DFT results

formula; space group; method; unit cell volume (Z = 2) [Å³]
SrSnN; P4/nmm; r2SCAN meta-GGA; 126.9